Calculated properties

HSE06 run on Ca2AuO2Br (R-3m) (remark: without LO-TO splitting) finished: highest optical phonon frequency at Γ = 609 cm^-1
PBEsol run on tetragonal Cs2Ag2SeTe (No. 99), on the lattice of Cs2Na2SeTe (remark: without LO-TO splitting) finished: highest optical phonon frequency at Γ = 102 cm^-1
PET-MAD-S 1.6 (machine-learned potential) run on BaInSb (P3m1) (remark: without LO-TO splitting) finished: highest optical phonon frequency at Γ = 134 cm^-1
r2SCAN run on rhombohedral Lu6WO12 (No. 148) (remark: without LO-TO splitting) finished: highest optical phonon frequency at Γ = 806 cm^-1
r2SCAN run on monoclinic La2O2(O2) (No. 12) (remark: without LO-TO splitting) finished: highest optical phonon frequency at Γ = 869 cm^-1
r2SCAN run on rhombohedral Cs2Cd(SeO3)2 (No. 166) (remark: without LO-TO splitting) finished: highest optical phonon frequency at Γ = 799 cm^-1
PBEsol run on rhombohedral CdGeO3 (No. 167), at 5 GPa (remark: without LO-TO splitting) finished: highest optical phonon frequency at Γ = 754 cm^-1
MACE-MPA-0 (machine-learned potential) run on monoclinic ZrV2S4 (No. 8) (remark: without LO-TO splitting) finished: highest optical phonon frequency at Γ = 359 cm^-1
PBEsol run on monoclinic Ba4RhAsBrCl (No. 10), +1% uniaxial strain along [010] (remark: without LO-TO splitting) finished: highest optical phonon frequency at Γ = 151 cm^-1
HSE06 run on hexagonal Mo4CuGeC2 (No. 187) (remark: without LO-TO splitting) finished: highest optical phonon frequency at Γ = 628 cm^-1
r2SCAN run on triclinic Sm2Zr3O9 (No. 2) (remark: without LO-TO splitting) finished: highest optical phonon frequency at Γ = 795 cm^-1
r2SCAN run on monoclinic NiCr2Se4 (No. 12) (remark: without LO-TO splitting) finished: highest optical phonon frequency at Γ = 293 cm^-1
PBEsol run on tetragonal Zr2Ag3 (No. 129), -2% biaxial strain in the (100) plane (remark: without LO-TO splitting) finished: highest optical phonon frequency at Γ = 222 cm^-1
r2SCAN run on MgGa2GeN4 (Pmm2) (remark: without LO-TO splitting) finished: highest optical phonon frequency at Γ = 776 cm^-1
r2SCAN run on tetragonal LaRuSi3 (No. 107) (remark: without LO-TO splitting) finished: highest optical phonon frequency at Γ = 376 cm^-1
r2SCAN+rVV10 run on orthorhombic BaLaAgSe3 (No. 63) (remark: without LO-TO splitting) finished: highest optical phonon frequency at Γ = 177 cm^-1